First-principles data

According to r2SCAN+rVV10, SrBNCl2 (P3m1) has a unit cell volume (20 atoms) of 435.6 Å³ and a volume per atom of 21.78 Å³.

According to PET-OMAD-S (machine-learned potential), Sr2MgWS6 (I4/m) has a unit cell volume of 428.4 Å³ and a number of formula units Z of 2.

At the r2SCAN+D3(BJ) level, zinc indium selenide (R3m) shows a unit cell volume (hexagonal axes) of 547.9 Å³ and a number of formula units Z of 3.

At the TPSS level, the Sr-Mg-Y compound SrMg2Y (Fm-3m) shows a unit cell volume (16 atoms) of 499.8 Å³.

According to r2SCAN+SOC, PdPt5Ge3 (palladium platinum germanide) (Amm2) has a unit cell volume of 277.3 Å³ and a number of formula units Z of 2.

According to PBE, the In-Bi compound In2Bi (P6/mmm) has a unit cell volume of 89.59 Å³ and a number of atoms in the cell of 3.

At the optB88-vdW level, NaIrS2 (sodium iridium sulfide) (R-3m) shows a unit cell volume (hexagonal axes, Z = 3) of 217.0 Å³ and a volume per atom of 18.08 Å³.

According to r2SCAN, La3Co4Ge4 (lanthanum cobalt germanide) (I4/mmm) has a unit cell volume (Z = 2) of 425.3 Å³.

According to vdW-DF3-opt2, CuAsTe (Pnma) has a unit cell volume of 298.7 Å³ and a number of formula units Z of 4.

At the PBEsol level, InGa3AlP5 (indium gallium aluminum phosphide) (R3m) shows a unit cell volume (hexagonal axes) of 636.1 Å³ and a number of atoms in the cell of 30.

According to r2SCAN, the Sc-Cu-Ga compound ScCu3Ga2 (P63/mmc) has a unit cell volume (Z = 2) of 173.0 Å³.

According to r2SCAN+rVV10, the Gd-Bi compound Gd5Bi3 (Pnma) has a unit cell volume of 959.7 Å³ and a number of formula units Z of 4.

According to rev-vdW-DF2, BaAsF (Cmcm) has a unit cell volume (12 atoms) of 290.1 Å³.

According to PET-OMAD-S (machine-learned potential), the Y-Rh-Sn compound YRh2Sn (P63/mmc) has a unit cell volume of 150.9 Å³ and a number of atoms in the cell of 8.

According to PBEsol, elpasolite cesium sodium lanthanum chloride has a unit cell volume of 1297 Å³ and a number of formula units Z of 4.

At the HISS level, Ca3VO4 (P2/c) shows a unit cell volume of 202.2 Å³, a number of formula units Z of 2 and a volume per atom of 12.63 Å³.